With r²SCAN, we obtain for Ti2AgC (space group R-3m) a shear modulus G of 74.3 GPa, a Young's modulus E of 188 GPa, a ν of 0.26, a crystal density of 6.33 g cm⁻³, a modulus of hydrostatic compression of 131 GPa and a universal anisotropy factor A_U of 1.2.
With r²SCAN, we obtain for CaRhAl4 (space group Pmma) a shear modulus G of 55.2 GPa, a Young's modulus E of 136 GPa, a ν of 0.23, a crystal density of 3.77 g cm⁻³, a modulus of hydrostatic compression of 83.3 GPa and a universal anisotropy factor A_U of 0.44.